## LaCuZnAs₂ (#156)
DFT (r2SCAN) results
total magnetic moment: 0.00 μB per formula unit

## perovskite CeTaN₃ (#62)
B3LYP results
net moment: 0.00 μB per formula unit